Computed values

Our DFT code (r2SCAN) predicts that InSe with 10% GaSe, doped with 10^17.6 cm⁻³ Cd, grown at 650 °C with anion share 0.9 and 10^0 bar of hydrogen (remark: in holes, at the solubility limit) has a log10 doping limit (cm⁻³) of 17.59.
Our DFT code (r2SCAN) gives WSe2, doped with 10^19.6 cm⁻³ Nb, grown at 600 °C with anion share 0 (remark: in holes, at the solubility limit) a log10 doping limit (cm⁻³) of 20.54.
Our DFT code (r2SCAN, Freysoldt) predicts that silicon-doped AlGaN alloy (90% Al, doping level 10^18.7 cm^-3, growth conditions T = 1120 °C and Δμ(N) = −0.18 eV) (remark: the most electrons that any dose of the donor gives) has a log10 doping limit (cm⁻³) of 16.47.
HSE (33% exact exchange) defect energies in mass action predicts that Na-doped SnSe (10^18.9 cm⁻³) grown at 400 °C with an anion share of 1 (remark: in holes, at the solubility limit) has a log10 doping limit (cm⁻³) of 19.25.
VASP (PBEsol) predicts that SnS grown in a hydrogen ambient (10^−4 bar, 380 °C, anion share 1) with Na at a doping level of 10^19.7 cm⁻³ and given a post-growth anneal at 350 °C (remark: hydrogen from H2 or its compound with the anion, whichever gives it the lower chemical potential; in holes, at the solubility limit) has a log10 doping limit (cm⁻³) of 20.27.
VASP (PBEsol) predicts that Zn-doped GaAs (10^18.5 cm⁻³) grown at 800 °C with an anion share of 0 (remark: in holes, at the solubility limit) has a log10 doping limit (cm⁻³) of 20.08.
VASP (PBEsol with hybrid band edges) predicts that Nb-doped WS2 (10^17.6 cm⁻³) grown at 1100 °C with an anion share of 0.6 (remark: in holes, at the solubility limit) has a log10 doping limit (cm⁻³) of 19.96.
VASP (PBEsol with hybrid band edges) predicts that Si with 30% Ge, doped with 10^20 cm⁻³ Ga, grown at 900 °C with 10^0 bar of hydrogen, annealed at 725 °C (remark: in holes, at the solubility limit) has a log10 doping limit (cm⁻³) of 19.95.
VASP (PBEsol) gives Cd-doped GaSe (10^17 cm⁻³) grown at 750 °C with an anion share of 1 (remark: in holes, at the solubility limit) a log10 doping limit (cm⁻³) of 17.78.
HSE06 defect energies in mass action gives Al/Ge co-doped 4H-SiC (N_Al = 10^19.6 cm⁻³, N_Ge = 10^19.8 cm⁻³, T_growth = 1750 °C, anion share = 1) (remark: in holes, at the solubility limit) a log10 doping limit (cm⁻³) of 18.57.
HSE (33% exact exchange) defect energies in mass action predicts that GaAs, doped with 10^20.7 cm⁻³ Zn, grown at 1000 °C with anion share 0.69 and 10^−1 bar of hydrogen, annealed at 550 °C (remark: in holes, at the solubility limit) has a log10 doping limit (cm⁻³) of 20.33.
VASP (PBEsol with hybrid band edges) predicts that aluminum-doped 4H-SiC with a doping concentration of 10^17.75 cm⁻³, grown at 1550 °C, an anion share of 1 and a hydrogen pressure of 10^−1 bar (remark: hydrogen from H2 or its compound with the anion, whichever gives it the lower chemical potential; in holes, at the solubility limit) has a log10 doping limit (cm⁻³) of 16.92.